Computed values

Crystal, Symmetry, Theory, Remark, Result
CsCu4Se3, "P4/mmm, No. 123", r2SCAN+rVV10, -, net moment 0.00 μB/formula unit
Co2CrGaO6, "R3, No. 146", vdW-DF-C09, another spin order may be lower, net moment per formula unit 3.00 μB
NaTiNi2, "Fm-3m, No. 225", r²SCAN, -, total magnetic moment per formula unit 0.00 μB
FeCr4F12, Immm, r2SCAN+U, -, magnetic moment 0.00 μB per formula unit